{"compound": "antiperovskite Sc₃InN", "space_group": "No. 221", "system": "dilute O_N defect", "method": "r²SCAN", "dissolution energy at saturation [eV]": 0.00, "volume change of the host lattice [Å³ per solute atom]": -1.1}
{"compound": "titanium diantimonide", "space_group": "No. 140", "system": "dilute Ni impurity", "method": "r²SCAN", "remark": "it replaces Ti", "dissolution energy at saturation [eV]": 1.77, "volume change of the host lattice [Å³ per solute atom]": -0.9}
{"compound": "hexagonal molybdenum phosphide", "system": "dilute Sb impurity", "method": "r²SCAN", "remark": "it replaces P", "dissolution energy at saturation [eV]": 1.58, "volume change of the host lattice [Å³ per solute atom]": 10.7}
{"compound": "NiPdGe (nickel palladium germanide)", "space_group": "No. 129", "system": "dilute S impurity", "method": "r²SCAN", "remark": "it replaces Ge", "dissolution energy at saturation [eV]": 0.96, "volume change of the host lattice [Å³ per solute atom]": 0.4}